formula; space group; method; remark; result
Cu2O3; R-3c; a study of an altermagnet's splitting in HSE06 (with r²SCAN's k-mesh correction); from a coarse k-mesh; mean AM spin splitting at the HSE06 level 0.087 eV
CoScO3; Pnma; DFT (PBE); -; "density ρ 5.34 g/cm³; decomposition energy ΔEd (compound minus competing phases) 57 meV per atom; cohesive energy (E_coh) 5.94 eV/atom"